DFT results

Formula	Space group	Case	Theory	Remark	Result
CaZnP	C2/m, monoclinic	-	r2SCAN+rVV10	-	hole mass (harmonic mean over directions) 0.858 m_e
ordered AlP₀.₇₅As₀.₂₅	I4̄2m, tetragonal	-	PBEsol	-	hole mass (harmonic mean over directions) 0.318 m_e; shear modulus (Hill average) 44.08 GPa; Young's modulus (Hill average) 112.4 GPa; elastic constant C11 122.7 GPa; elastic constant C12 63.28 GPa
KAsZr2O6	Amm2	at 6 GPa	WC	-	hole mass (harmonic mean over directions) 1.786 m_e
Ag₂SiSe₂Te	Cmc2₁, orthorhombic	-	PBEsol	doubtful	hole mass (harmonic mean over directions) 0.526 m_e